DFT results

* lead fluoride PbF2 in P-62m, hexagonal: r²SCAN+rVV10 Pb-s weight at the VB edge 39 %